Computed values

RbAgPuTeSe2 (P21/m) was studied in r2SCAN+rVV10, where its cell volume per atom equals 30.9 Å³/atom. Within r2SCAN+D3(BJ)-ATM, orthorhombic Freon 12 (Fdd2) (under 3 GPa) is found to have a cell volume per atom of 16.2 Å³/atom. A random alloy of Nb3Se2S2 (P63/m) was studied in r2SCAN, where its cell volume per atom equals 20.7 Å³/atom. Within r2SCAN+rVV10, tetragonal Cl4 F2 Pt1 Rb2 (I4/mmm) is found to have a cell volume per atom of 24.0 Å³/atom.